First-principles data

compound, symmetry, case, method, result
Cu2GeMnTe4, I-42m, -, r²SCAN+DMFT at 600 K with a fixed double counting, relative DMFT spectral weight of the magnetic ions at the poorer gap edge (taken as 0 for no gap or a gap set by a wide band) 0.00 %; mean long-time local moment on manganese in dynamical mean-field theory 4.46 μB
ordered Hf0.5Ti2.5N2, C2/m, -, PBEsol+DMFT at 600 K, relative DMFT spectral weight of the magnetic ions at the poorer gap edge (taken as 0 for no gap or a gap set by a wide band) 0.00 %
C4TaTi3, Pm-3m, -, PBEsol+DMFT at 600 K with a fixed double counting, relative DMFT spectral weight of the magnetic ions at the poorer gap edge (taken as 0 for no gap or a gap set by a wide band) 0.00 %
Co3Nb5, P4/mmm, "double counting: fixed, bands: pbesol, kelvin: 600", PBEsol+DMFT at 600 K with a fixed double counting, relative DMFT spectral weight of the magnetic ions at the poorer gap edge (taken as 0 for no gap or a gap set by a wide band) 0.00 %
α-Cu3O8V2, -, -, r²SCAN+DMFT at 600 K, relative DMFT spectral weight of the magnetic ions at the poorer gap edge (taken as 0 for no gap or a gap set by a wide band) 42 %
GeMn2V, Fm-3m, "j: 1.0, double counting: fixed, kelvin: 600", r²SCAN+DMFT at 600 K with J = 1 eV and a fixed double counting, relative DMFT spectral weight of the magnetic ions at the poorer gap edge (taken as 0 for no gap or a gap set by a wide band) 0.00 %
MnZnGe, P4/nmm, "double counting: fixed, kelvin: 600", r²SCAN+DMFT at 600 K with a fixed double counting, relative DMFT spectral weight of the magnetic ions at the poorer gap edge (taken as 0 for no gap or a gap set by a wide band) 0.00 %
Nb8Fe7IrSb8, R3m, -, PBEsol+DMFT at 600 K with a fixed double counting, relative DMFT spectral weight of the magnetic ions at the poorer gap edge (taken as 0 for no gap or a gap set by a wide band) 0.00 %
BaMoO3, R-3m, "double counting: following, bands: r2scan, kelvin: 600", r²SCAN+DMFT at 600 K, relative DMFT spectral weight of the magnetic ions at the poorer gap edge (taken as 0 for no gap or a gap set by a wide band) 0.00 %
AlFe7, Im-3m, -, r²SCAN+DMFT at 600 K with a fixed double counting, relative DMFT spectral weight of the magnetic ions at the poorer gap edge (taken as 0 for no gap or a gap set by a wide band) 0.00 %; mean long-time local moment on iron in dynamical mean-field theory 1.49 μB
Fe7Ni2, P-3m1, -, r²SCAN+DMFT at 600 K with a fixed double counting, relative DMFT spectral weight of the magnetic ions at the poorer gap edge (taken as 0 for no gap or a gap set by a wide band) 0.00 %
C2GaTi4, Cmcm, -, PBEsol+DMFT at 600 K with a fixed double counting, relative DMFT spectral weight of the magnetic ions at the poorer gap edge (taken as 0 for no gap or a gap set by a wide band) 0.00 %
N4Nb3Zr, Pm-3m, -, PBEsol+DMFT at 600 K, relative DMFT spectral weight of the magnetic ions at the poorer gap edge (taken as 0 for no gap or a gap set by a wide band) 0.00 %
GePdV, Pnma, "double counting: fixed, bands: r2scan, kelvin: 600", r²SCAN+DMFT at 600 K with a fixed double counting, relative DMFT spectral weight of the magnetic ions at the poorer gap edge (taken as 0 for no gap or a gap set by a wide band) 0.00 %
CoNi3Si4, Pm, -, r²SCAN+DMFT at 600 K with a fixed double counting, relative DMFT spectral weight of the magnetic ions at the poorer gap edge (taken as 0 for no gap or a gap set by a wide band) 0.00 %
FePdSb4, P2/m, "double counting: fixed, bands: r2scan, kelvin: 600", r²SCAN+DMFT at 600 K with a fixed double counting, relative DMFT spectral weight of the magnetic ions at the poorer gap edge (taken as 0 for no gap or a gap set by a wide band) 0.00 %